First-principles data

r²SCAN+U shifted to the HSE06 gap gives Cs6Ni5F16 (Cmce) a direct optical absorption onset E_onset at 1 μm⁻¹ of 6.27 eV, a calculated onset–gap separation (E_onset − E_gap) of 0.07 eV, a direct optical absorption onset E_onset at 10 μm⁻¹ of 8.00 eV, an absorption coefficient at 589 nm from direct transitions of 0.00 per μm and an ideal PCE at 0.5 μm absorber thickness (direct transitions only) of 0.0 %.

r²SCAN shifted to the HSE06 gap gives RbKHgO2 (I4mm) a direct optical absorption onset E_onset at 1 μm⁻¹ of 4.18 eV, a calculated onset–gap separation (E_onset − E_gap) of 0.70 eV, a direct optical absorption onset E_onset at 10 μm⁻¹ of 4.25 eV, an absorption coefficient at 589 nm from direct transitions of 0.00 per μm and an ideal PCE at 0.5 μm absorber thickness (direct transitions only) of 0.0 %.

r²SCAN+U shifted to the HSE06 gap predicts that Mg3Co3(AsO4)4 (P21/c) has a direct optical absorption onset E_onset at 1 μm⁻¹ of 4.25 eV, a calculated onset–gap separation (E_onset − E_gap) of 0.21 eV, a direct optical absorption onset E_onset at 10 μm⁻¹ of 5.66 eV, an absorption coefficient at 589 nm from direct transitions of 0.00 per μm and an ideal PCE at 0.5 μm absorber thickness (direct transitions only) of 0.0 %.

r²SCAN+rVV10 shifted to the HSE06 gap gives RbPrSe2 (R-3m) (remark: 4f levels left out) a direct optical absorption onset E_onset at 1 μm⁻¹ of 3.22 eV, a calculated onset–gap separation (E_onset − E_gap) of 0.57 eV, a direct optical absorption onset E_onset at 10 μm⁻¹ of 3.33 eV, an absorption coefficient at 589 nm from direct transitions of 0.00 per μm and an ideal PCE at 0.5 μm absorber thickness (direct transitions only) of 2.1 %.

r²SCAN+U shifted to the HSE06 gap predicts that BaVF5 (C2/c) has a direct optical absorption onset E_onset at 1 μm⁻¹ of 6.28 eV, a calculated onset–gap separation (E_onset − E_gap) of 2.60 eV, a direct optical absorption onset E_onset at 10 μm⁻¹ of 7.39 eV, an absorption coefficient at 589 nm from direct transitions of 0.00 per μm and an ideal PCE at 0.5 μm absorber thickness (direct transitions only) of 0.1 %.

r²SCAN shifted to the HSE06 gap gives K2ThGe2O6 (C2/m) a direct optical absorption onset E_onset at 1 μm⁻¹ of 5.55 eV, a calculated onset–gap separation (E_onset − E_gap) of 0.25 eV, a direct optical absorption onset E_onset at 10 μm⁻¹ of 5.73 eV, an absorption coefficient at 589 nm from direct transitions of 0.00 per μm and an ideal PCE at 0.5 μm absorber thickness (direct transitions only) of 0.0 %.

r²SCAN+rVV10 shifted to the HSE06 gap gives RbGaHfBr6 (P-31c) a direct optical absorption onset E_onset at 1 μm⁻¹ of 3.56 eV, a calculated onset–gap separation (E_onset − E_gap) of 0.01 eV, a direct optical absorption onset E_onset at 10 μm⁻¹ of 3.56 eV, an absorption coefficient at 589 nm from direct transitions of 0.00 per μm and an ideal PCE at 0.5 μm absorber thickness (direct transitions only) of 1.0 %.

r²SCAN shifted to the HSE06 gap gives K3Ca2HgF9 (P-3m1) a direct optical absorption onset E_onset at 1 μm⁻¹ of 7.05 eV, a calculated onset–gap separation (E_onset − E_gap) of 1.43 eV, a direct optical absorption onset E_onset at 10 μm⁻¹ of 7.21 eV, an absorption coefficient at 589 nm from direct transitions of 0.00 per μm and an ideal PCE at 0.5 μm absorber thickness (direct transitions only) of 0.0 %.

r²SCAN shifted to the HSE06 gap predicts that Cs2Li3GaO4 (Ibam) has a direct optical absorption onset E_onset at 1 μm⁻¹ of 5.57 eV, a calculated onset–gap separation (E_onset − E_gap) of 0.06 eV, a direct optical absorption onset E_onset at 10 μm⁻¹ of 6.09 eV, an absorption coefficient at 589 nm from direct transitions of 0.00 per μm and an ideal PCE at 0.5 μm absorber thickness (direct transitions only) of 0.0 %.

r²SCAN+U shifted to the HSE06 gap predicts that TlCoScF6 (C2/m) has a direct optical absorption onset E_onset at 1 μm⁻¹ of 4.99 eV, a calculated onset–gap separation (E_onset − E_gap) of 1.15 eV, a direct optical absorption onset E_onset at 10 μm⁻¹ of 6.39 eV, an absorption coefficient at 589 nm from direct transitions of 0.00 per μm and an ideal PCE at 0.5 μm absorber thickness (direct transitions only) of 0.0 %.

r²SCAN+rVV10 shifted to the HSE06 gap gives PdSb2F12 (P-1) a direct optical absorption onset E_onset at 1 μm⁻¹ of 2.89 eV, a calculated onset–gap separation (E_onset − E_gap) of 0.02 eV, a direct optical absorption onset E_onset at 10 μm⁻¹ of 5.81 eV, an absorption coefficient at 589 nm from direct transitions of 0.00 per μm and an ideal PCE at 0.5 μm absorber thickness (direct transitions only) of 3.9 %.

r²SCAN shifted to the HSE06 gap predicts that EuB2S4 (P21/c) has a direct optical absorption onset E_onset at 1 μm⁻¹ of 3.04 eV, a calculated onset–gap separation (E_onset − E_gap) of 0.11 eV, a direct optical absorption onset E_onset at 10 μm⁻¹ of 3.14 eV, an absorption coefficient at 589 nm from direct transitions of 0.00 per μm and an ideal PCE at 0.5 μm absorber thickness (direct transitions only) of 4.0 %.